Simulation summary

formula, functional, remark, total dielectric constant (electronic + ionic)
Si0.51B0.42K0.07O1.69 glass, r2SCAN meta-GGA, a learned potential made the glass, 4.29
"aluminum strontium silicon oxynitride glass (Sr/(Al+Sr+Si) = 0.35, Si/(Al+Sr+Si) = 0.28, N/(N+O) = 0.15)", r2SCAN meta-GGA, a learned potential made the glass, 9.312
amorphous Ta61Ti39 oxide, r2SCAN meta-GGA, a learned potential made the glass, 22.043
In0.66Zn0.18W0.16O1.65 glass, r2SCAN meta-GGA, a learned potential made the glass, 16.737
Sn0.55Mg0.29In0.16O1.63 glass, r2SCAN meta-GGA, a learned potential made the glass, 13.420
"lanthanum silicon hafnium oxynitride glass (Si/(La+Si+Hf) = 0.3, Hf/(La+Si+Hf) = 0.09, N/(N+O) = 0.38)", r2SCAN meta-GGA, a learned potential made the glass, 21.518